First-principles data

Crystal, Symmetry, System, Functional, Static εr
GeSiC₂, "P6̄m2, no. 187", -0.5% [0001] uniaxial strain, PBE+D3(BJ), 16.5
BaNbSbO₆, "Pc, no. 7", -, r2SCAN meta-GGA, 23.9
BaMg₂F₆, "Fm3̄m, no. 225", -, r2SCAN+rVV10, 6.8
Cu2ZnSiS4, Pc, -, r2SCAN+rVV10, 8.7